DFT results

r2SCAN+rVV10 gives Sr2MnAu3Sb4 (space group P-4m2) a distance to the convex hull of 91 meV atom⁻¹, a cohesive energy of the solid of 3.58 eV atom⁻¹, an electronic density of states at the Fermi level N(EF) of 0.15 per eV per atom, a bare Sommerfeld coefficient of 3.5 mJ/(mol K²), a volumetric mass density of 8.56 g/cm³ and a DFT+SOC formation energy of -0.582 eV atom⁻¹.